Q: What does MS0 give for the Sc-Ru-Ga compound ScRuGa [P6̄2m]?
A: The unit cell volume (Z = 3) is 145.4 Å³.

Task: estimate the DFT (PBEsol) result for the Ta-Mn-Pt compound TaMnPt₆ [P4/mmm].
Answer: cell volume V (8 atoms) 120.1 Å³

Q: What does r2SCAN meta-GGA give for MoNiGe (molybdenum nickel germanide) [Imma]?
A: The unit cell volume is 155.9 Å³ and the number of formula units Z is 4.

Q: What does DFT (PBE) give for SiO₂ [I4̄]?
A: The unit cell volume is 395.4 Å³ and the number of atoms in the cell is 24.